{"formula": "Hf4ZrIr5", "sg": "P4/mmm", "xc": "DFT (PBEsol)", "volume of the unit cell [Å³]": 169.7, "number of formula units Z": 1}